r2SCAN+rVV10 run on Bi8Se7 (space group P-3m1, #164) finished: E_hull = 6 meV per atom, E_coh = 2.95 eV atom⁻¹, N(E_F) = 0.06 per eV per atom, bare electronic specific heat coefficient γ = 2.1 mJ/(mol K²), density ρ = 8.12 g/cm³, E_form (SOC) = -0.274 eV atom⁻¹
DFT-r2SCAN run on BaNi2Al9 (space group P6/mmm, #191) finished: vibrational entropy S_vib at T = 50 K = 23 J/(mol K), vibrational entropy S_vib at T = 100 K = 86 J/(mol K), vibrational entropy S_vib at T = 200 K = 221 J/(mol K), vibrational entropy S_vib at T = 298 K = 323 J/(mol K), vibrational entropy S_vib at T = 600 K = 520 J/(mol K), vibrational entropy S_vib at T = 1000 K = 670 J/(mol K)
DFT-r2SCAN run on Sc2MgSnN (space group P4/mmm) finished: E_hull = 88 meV per atom, E_coh = 4.67 eV atom⁻¹, N(E_F) = 0.41 per eV per atom, bare electronic specific heat coefficient γ = 4.80 mJ/(mol K²), density ρ = 4.78 g/cm³, E_form (SOC) = -1.103 eV atom⁻¹
DFT-r2SCAN run on SrCo3P2 (space group C2/m, #12) finished: E_hull = 127 meV per atom, E_coh = 4.37 eV atom⁻¹, N(E_F) = 0.37 per eV per atom, bare electronic specific heat coefficient γ = 5.22 mJ/(mol K²), density ρ = 6.16 g/cm³